Ca2Fe(BO3)2 in C2/m by r²SCAN+U shifted to the HSE06 gap → refractive index at long wavelengths 1.80, electronic permittivity 3.24, refractive index at 589 nm 1.82, birefringence at long wavelengths 0.064, birefringence at 589 nm 0.068, Abbe number 47
C<sub>3</sub>H<sub>7</sub>N<sub>11</sub>O<sub>2</sub> in Cc, no. 9 by r²SCAN+rVV10 shifted to the HSE06 gap → refractive index at long wavelengths 1.93, electronic permittivity 3.73, refractive index at 589 nm 2.14, birefringence at long wavelengths 0.589, birefringence at 589 nm 0.869, onset of direct absorption at 1 per μm 2.37 eV
Tl2CuRhBr6 in Fm-3m by r²SCAN+rVV10 shifted to the HSE06 gap → refractive index at long wavelengths 2.85, electronic permittivity 8.11, refractive index at 589 nm 4.40, onset of direct absorption at 1 per μm 1.90 eV, calculated onset above band gap 0.87 eV, onset of direct absorption at 10 per μm 2.11 eV
C<sub>13</sub>H<sub>20</sub>O<sub>2</sub> in Cc, no. 9 by r²SCAN+rVV10 shifted to the HSE06 gap → refractive index at long wavelengths 1.61, electronic permittivity 2.58, refractive index at 589 nm 1.62, birefringence at long wavelengths 0.074, birefringence at 589 nm 0.084, Abbe number 52
CoRh<sub>2</sub>TiO<sub>6</sub> in R3, no. 146 by r²SCAN+U shifted to the HSE06 gap → refractive index at long wavelengths 2.76, electronic permittivity 7.59, refractive index at 589 nm 3.02, birefringence at long wavelengths 0.013, birefringence at 589 nm 0.035, Abbe number 6.8
Rb2NbCl6 in I4/mmm by r²SCAN+rVV10 shifted to the HSE06 gap → refractive index at long wavelengths 1.84, electronic permittivity 3.37, refractive index at 589 nm 1.88, birefringence at long wavelengths 0.053, birefringence at 589 nm 0.061, onset of direct absorption at 1 per μm 1.81 eV
Li<sub>3</sub>CrO<sub>4</sub> (lithium chromate(V)) in P2<sub>1</sub>2<sub>1</sub>2<sub>1</sub>, no. 19 by r²SCAN+U shifted to the HSE06 gap → refractive index at long wavelengths 1.91, electronic permittivity 3.65, refractive index at 589 nm 2.08, birefringence at long wavelengths 0.029, birefringence at 589 nm 0.091, onset of direct absorption at 1 per μm 2.44 eV
SrMgBiH in P4/nmm, no. 129 by r²SCAN shifted to the HSE06 gap + SOC → refractive index at long wavelengths 3.10, electronic permittivity 9.61, refractive index at 589 nm 3.91, birefringence at long wavelengths 0.107, birefringence at 589 nm 0.099, onset of direct absorption at 1 per μm 1.47 eV
2-manganese tetraphosphide by r²SCAN shifted to the HSE06 gap → refractive index at long wavelengths 3.69, electronic permittivity 13.6, refractive index at 589 nm 4.35, birefringence at long wavelengths 0.087, birefringence at 589 nm 0.466, onset of direct absorption at 1 per μm 1.93 eV
CaBi(BO3)2 in R-3 by r²SCAN shifted to the HSE06 gap → refractive index at long wavelengths 2.10, electronic permittivity 4.43, refractive index at 589 nm 2.53, birefringence at long wavelengths 0.254
K<sub>2</sub>CuHgF<sub>6</sub> in I4/m, no. 87 by r²SCAN shifted to the HSE06 gap → refractive index at long wavelengths 1.58, electronic permittivity 2.51, refractive index at 589 nm 1.61, birefringence at long wavelengths 0.067, birefringence at 589 nm 0.086, Abbe number 24
C<sub>16</sub>H<sub>12</sub>FIO<sub>2</sub>S in P-1, no. 2 by r²SCAN+rVV10 shifted to the HSE06 gap → refractive index at long wavelengths 1.83, electronic permittivity 3.34, refractive index at 589 nm 1.88, birefringence at long wavelengths 0.267, birefringence at 589 nm 0.306, Abbe number 20